First-principles data

| crystal | space group | method | remark | result |
|---|---|---|---|---|
| B2 AgMg | - | PET-MAD-S 1.6 (machine-learned potential) | - | unit-cell volume 35.94 Å³; number of atoms in the cell 2 |
| MgSi2SrZn2 | P-3m1 | r2SCAN | - | unit-cell volume 121.1 Å³; number of formula units Z 1 |
| Ti8Co7Ir | I4/mmm | MACE-MPA-0 (machine-learned potential) | - | unit-cell volume 433.2 Å³; number of formula units Z 2 |
| C2Fe3 | Cmcm | r2SCAN | doubtful | unit-cell volume (20 atoms) 174.0 Å³; volume per atom 8.699 Å³ |